Computed values

| Compound | Symmetry | System | Functional | Remark | Result |
|---|---|---|---|---|---|
| orthorhombic Ta2TiC3 (tantalum titanium carbide) | #71 | - | r2SCAN meta-GGA | doubtful: it includes the strain energy of another functional's geometry | E_form -0.88 eV atom⁻¹ |
| SrTl3 | Pm-3m | - | r²SCAN, for the best-conducting or the mean polarisation | above a zero of ε1 at 4.43 eV that is too damped to count | lowest plasmon resonance energy (max-conductivity or avg. polarization) 9.94 eV |
| T′-phase Nd2CuO4 | - | - | r²SCAN+rVV10 | 4f moments left out | total magnetic moment per atom 0.00 μ_B/atom |
| tetragonal CaRhN (calcium rhodium nitride) | #131 | - | r2SCAN meta-GGA | - | calculated energy band gap 0.00 eV |
| tetragonal Li-Pd-Pb compound Li3Pd4Pb | #123 | - | r2SCAN meta-GGA | - | phonon-limited resistivity at 300 K along the most conductive direction (r2SCAN) 6.00 μΩ·cm; ratio of the largest to the smallest principal resistivity calculated with r2SCAN 1.76; phonon-limited resistivity at 77 K from the Ziman formula (r2SCAN) 1.63 μΩ·cm; r2SCAN phonon-limited TCR at 300 K 0.36 % per K; Drude relaxation time at 300 K 17.1 fs; r2SCAN plasma frequency 5.83 eV |
| GeSiN2O | P21 | -0.75% biaxial strain in the (100) plane | r2SCAN meta-GGA | - | electron effective mass m* 0.42 m_e |
| CrV2I6 | C2/m | - | r²SCAN+U+rVV10 | the magnetic order is undecided | highest magnetic moment on any atom 3.79 Bohr magnetons; Js 0.39 T; energy by which FM order is favored over the best competing order 1 meV per magnetic atom |
| WMoCAl | P3m1 | - | DFT (PBEsol) | - | min. optical phonon freq. at Γ (imag. as negative) 161.0 cm-1; 300 K lattice-scattering resistivity in the basal plane 24.47 μΩ·cm; e-ph resistivity at 300 K (I ∥ c) 78.55 μΩ·cm; electron-phonon coupling strength λ 0.566; 300 K electron mean free path 4.622 nm |
| rocksalt BaSe | - | under an applied pressure of 1.5 GPa | optB88-vdW | - | electron effective mass m* 0.37 m_e |
| orthorhombic LuOI | #59 | - | r²SCAN+rVV10 | - | total magnetic moment per atom 0.00 μ_B/atom |
| tetragonal Li-Eu-Pb-Sn compound Li5EuPbSn | #123 | - | r2SCAN meta-GGA | - | total magnetic moment per atom 0.00 μ_B/atom |
| tetragonal PdTl2H4 (palladium thallium hydride) | #139 | - | r²SCAN+rVV10 | - | total magnetic moment per atom 0.00 μ_B/atom |
| tetragonal KAuI2 (potassium gold iodide) | #121 | - | r²SCAN+rVV10 | - | shear elastic modulus 4 GPa; elastic modulus (E) 11 GPa |
| monoclinic RbNbMoO6 (rubidium niobium molybdenum oxide) | #9 | - | r²SCAN, of the electrons alone, at long wavelengths | - | optical refractive index 2.099; birefringence 0.125 |
| trigonal BaCd2P2 (barium cadmium phosphide) | #164 | - | r2SCAN meta-GGA | - | E_form -0.74 eV atom⁻¹ |
| trigonal InAl2PAs2 | #156 | uniaxially strained by -0.75% along [1-100] | HSE06@PBE | - | calculated energy band gap 1.49 eV |
| tetragonal Sc-Fe-In-Al compound ScFeInAl4 | #123 | - | r2SCAN meta-GGA | - | ρ 4.46 g/cm3; E_hull (compound itself excluded from the hull) 38 meV/atom; cohesion energy 3.97 eV atom⁻¹; Fermi-level density of states 0.25 per eV per atom |
| monoclinic BiNbO4 (bismuth niobium oxide) | #15 | - | r2SCAN meta-GGA | - | E_form -2.28 eV atom⁻¹ |
| tetragonal Tm-Tl compound TmTl9 | #123 | - | r2SCAN meta-GGA | 4f moments left out; the magnetic order is undecided | highest magnetic moment on any atom 0.18 Bohr magnetons; Js 0.01 T; absolute DOS spin polarization at EF 3 %; energy by which FM order is favored over the best competing order 0.0 meV per magnetic atom |
| cubic La3Ag3Sb4 (lanthanum silver antimonide) | #220 | - | HSE06 hybrid DFT | - | calculated smallest valence-to-conduction band separation at the same k-point 0.90 eV |
| hexagonal Lu2Co12P7 (lutetium cobalt phosphide) | #174 | - | r2SCAN meta-GGA | - | ρ 8.71 g/cm3; E_hull (compound itself excluded from the hull) 1 meV/atom; cohesion energy 4.97 eV atom⁻¹; Fermi-level density of states 0.37 per eV per atom |
| ThPtAu | Cmcm | - | r2SCAN meta-GGA | - | E_form -0.93 eV atom⁻¹ |
| hexagonal Ag3O (silver oxide) | #182 | - | r2SCAN meta-GGA | - | total magnetic moment per atom 0.00 μ_B/atom |
| Na3As-type Li3P | - | -1% (0001) biaxial strain | DFT (PBEsol) | - | min. optical phonon freq. at Γ (imag. as negative) 132.9 cm-1 |
| CuAu-ordered Ga0.5Al0.5N | - | +0.5% (001) biaxial strain | DFT (PBEsol) | - | compression modulus 192 GPa |
| cubic Au2S (gold sulfide) | #224 | -1% (001) biaxial strain | PBEsol+D3 | - | calculated smallest valence-to-conduction band gap at the same k-point 1.829 eV |
| tetragonal GaAl2AsSb2 | #119 | - | DFT (PBEsol) | - | hole effective mass mh* harmonically averaged over directions 0.110 m_e; GH 32.50 GPa; VRH-averaged elastic modulus E 82.26 GPa; elastic stiffness c11 108.8 GPa; elastic stiffness c12 24.44 GPa |
| rhombohedral Tl2TeCl6 | #148 | - | G₀W₀@r²SCAN, before the exciton | - | calculated G₀W₀ quasiparticle gap (excitonic effects neglected) 4.07 eV |
| Ba2PbO3 | P-1 | - | r²SCAN+rVV10 | - | V/N 20.1 A^3/atom |
| cubic Gd-Mg compound GdMg3 | #225 | - | r2SCAN meta-GGA | - | shear elastic modulus 29 GPa; elastic modulus (E) 70 GPa |
| hexagonal ordered Ge0.5Si0.5 | #186 | - | r2SCAN meta-GGA | - | highest hole effective mass in any crystal direction 0.56 m_e; hole density-of-states effective mass 0.66 m_e; energy separation to the next band at the valence band maximum 0.00 eV; closest approach in energy of the top valence band to the next lower band around the VBM 0.00 eV; complexity factor Nv*K* for electrons 17.1 |
| diamond (C) doped with boron to 10^20 cm⁻³ at a growth temperature of 1500 °C | - | - | r²SCAN | - | log10 of the p-type carrier density in 1/cm³ 19.54; EA − EV 0.244 eV; log₁₀(solubility/cm⁻³) 20.04; thermodynamic supersaturation -0.0386 eV |